Task: estimate the HSE06 result for AgHgTeI (space group R3m).
Answer: calculated band gap 0.68 eV

Task: estimate the HSE06 result for RhPSe (space group P21/c).
Answer: calculated band gap 0.94 eV